HSE run on monoclinic CaSb2S3O (Cm) finished: calculated band gap = 2.21 eV
CAM-B3LYP run on tetragonal BiAgS2 (P-4m2) (remark: doubtful) finished: calculated band gap = 2.72 eV [experiment: BiAgS2 (cubic distorted rocksalt, Fm-3m): optical gap 0.9 eV (bulk)]
HSE run on rhombohedral Ge2Ta2O9 (R-3c) finished: calculated band gap = 5.16 eV
HSE run on monoclinic GaCaGe3 (P2_1/m) finished: calculated band gap = 0.00 eV
r2SCAN+U run on trigonal TiNiAsO6 (P-31c) finished: calculated band gap = 0.16 eV
HSE run on orthorhombic CuGdFrS3 (Cmcm) finished: calculated band gap = 0.58 eV
HSE run on BaAl2Se2Te2 (Cccm), -2% uniaxial strain along [100] finished: calculated band gap = 2.95 eV
r2SCAN+rVV10 run on triclinic C10H10N4OS (P-1) finished: calculated band gap = 2.37 eV